Simulation summary

At the r²SCAN+rVV10, against HSE06's band edges level, interstitial H in Pb3Br7 [C2/m] shows a defect's donor level, below the conduction-band bottom of 1.49 eV, an interstitial hydrogen's acceptor level above the valence-band top of 2.35 eV and a defect's deepest level, from the nearer band edge of 1.47 eV.
At the r2SCAN meta-GGA level, MnBa3N3 [#176] shows a computed band gap of 0.00 eV.